K2TlTiCl6 (space group P-1) by r2SCAN+U+rVV10 -> energy above hull 40 meV/atom, density 3.12 g/cm³, formation energy with spin-orbit coupling -1.873 eV/atom
tetragonal LaLiSbH (space group #129) by r2SCAN -> energy above hull 21 meV/atom, cohesive energy 3.64 eV/atom, density 5.53 g/cm³, formation energy with spin-orbit coupling -1.042 eV/atom
La2BrCl5 (space group Pm) by r2SCAN+rVV10 -> energy above hull 4 meV/atom, cohesive energy 4.84 eV/atom, density 4.10 g/cm³
trigonal Ca(OH)Cl (calcium hydroxychloride) (space group #156) by r2SCAN+rVV10 -> energy above hull 24 meV/atom, cohesive energy 4.55 eV/atom, density 2.42 g/cm³
La5AlSi2O13 (space group Pm) by r2SCAN -> energy above hull 5 meV/atom, cohesive energy 6.91 eV/atom, density 5.49 g/cm³
MgMn4O8 (space group C2/m) by r2SCAN+U -> energy above hull 64 meV/atom, density 4.61 g/cm³
monoclinic Cu3CoO6H6Cl2 (space group #4) by r2SCAN+U -> energy above hull 0.0 meV/atom, density 3.71 g/cm³
monoclinic ThPbF6 (space group #13) by r2SCAN+rVV10 -> energy above hull 46 meV/atom, cohesive energy 5.61 eV/atom, density 7.38 g/cm³, formation energy with spin-orbit coupling -3.714 eV/atom
BaNd2CoS5 (space group I4/mcm) by r2SCAN (remark: 4f levels left out) -> energy above hull 5 meV/atom, density 5.10 g/cm³, net moment without 4f moments 0.00 μB per formula unit
cubic TaP2O7 (space group #205) by r2SCAN -> energy above hull 87 meV/atom, cohesive energy 5.94 eV/atom, density 4.04 g/cm³, formation energy with spin-orbit coupling -2.474 eV/atom
monoclinic IrRb4O4 (space group #12) by r2SCAN -> energy above hull 0.0 meV/atom, cohesive energy 3.73 eV/atom, density 5.15 g/cm³, formation energy with spin-orbit coupling -1.347 eV/atom
trigonal Nb2AcK3O8 (space group #164) by r2SCAN -> energy above hull 62 meV/atom, cohesive energy 5.76 eV/atom, density 3.99 g/cm³, formation energy with spin-orbit coupling -2.781 eV/atom
monoclinic CuAg3Li3F8 (space group #12) by r2SCAN+U -> energy above hull 39 meV/atom, density 5.25 g/cm³
C2H7CmO8S (space group P-1) by r2SCAN+rVV10 -> energy above hull 33 meV/atom, cohesive energy 4.68 eV/atom, density 4.13 g/cm³, net moment 7 μB per formula unit, formation energy with spin-orbit coupling -1.421 eV/atom
hexagonal ordered Rb0.5K0.5Te (space group #189) by r2SCAN+rVV10 -> energy above hull 37 meV/atom, cohesive energy 2.68 eV/atom, density 3.55 g/cm³, formation energy with spin-orbit coupling -0.982 eV/atom
rhombohedral LaSr2F7 (space group #160) by r2SCAN -> energy above hull 68 meV/atom, cohesive energy 5.65 eV/atom, density 4.90 g/cm³
monoclinic Cr3FeLi4O8 (space group #12) by r2SCAN+U -> energy above hull 7 meV/atom, density 4.32 g/cm³
SrGa12O19 (space group P63mc) by r2SCAN -> energy above hull 0.0 meV/atom, cohesive energy 4.98 eV/atom, density 6.14 g/cm³
KTl2UI6 (space group R3) by r2SCAN+U -> energy above hull 28 meV/atom, density 4.90 g/cm³
triclinic Ti7LiRb3O16 (space group #1) by r2SCAN -> energy above hull 0.0 meV/atom, cohesive energy 6.14 eV/atom, density 3.88 g/cm³
K2SrP4O12 (space group I-4) by r2SCAN -> energy above hull 0.0 meV/atom, cohesive energy 5.29 eV/atom, density 2.84 g/cm³; vs experiment: density 2.838 g/cm³ (tetragonal, X-ray diffraction)
trigonal InBaLiF6 (space group #163) by r2SCAN -> energy above hull 42 meV/atom, cohesive energy 4.61 eV/atom, density 4.34 g/cm³
trigonal SnGaCaH (space group #156) by r2SCAN -> energy above hull 24 meV/atom, cohesive energy 3.09 eV/atom, density 4.70 g/cm³, formation energy with spin-orbit coupling -0.465 eV/atom
monoclinic ULiRbCl5 (space group #15) by r2SCAN+U -> energy above hull 51 meV/atom, density 3.24 g/cm³
monoclinic CuSiF6·4H2O (space group #14) by r2SCAN+U+rVV10 -> energy above hull 0.0 meV/atom, density 2.69 g/cm³; vs experiment: density 2.56 g/cm³ (monoclinic, 298 K)
Cs3KZn2Sn2 (space group Pm) by r2SCAN -> energy above hull 9 meV/atom, cohesive energy 1.79 eV/atom, density 3.99 g/cm³, formation energy with spin-orbit coupling -0.250 eV/atom
tetragonal AlScAg2Te4 (space group #82) by r2SCAN+rVV10 -> energy above hull 100 meV/atom, cohesive energy 3.60 eV/atom, density 5.20 g/cm³, formation energy with spin-orbit coupling -0.556 eV/atom
tetragonal Ag2SrBaSe2F2 (space group #99) by r2SCAN -> energy above hull 7 meV/atom, cohesive energy 4.31 eV/atom, density 6.19 g/cm³
rhombohedral SmRbS2 (space group #166) by r2SCAN+rVV10 (remark: 4f levels left out) -> energy above hull 0.0 meV/atom, density 4.42 g/cm³
Sn2Sb2Te4S (space group P-3m1) by r2SCAN+rVV10 -> energy above hull 29 meV/atom, cohesive energy 3.07 eV/atom, density 6.17 g/cm³, formation energy with spin-orbit coupling -0.213 eV/atom
CsSrFe2Br8 (space group P-1) by r2SCAN+U+rVV10 -> energy above hull 96 meV/atom, density 3.68 g/cm³
trigonal Ga2Mn2S5 (space group #164) by r2SCAN+rVV10 -> energy above hull 14 meV/atom, cohesive energy 4.10 eV/atom, density 3.83 g/cm³; vs experiment: density 3.73 g/cm³ (trigonal)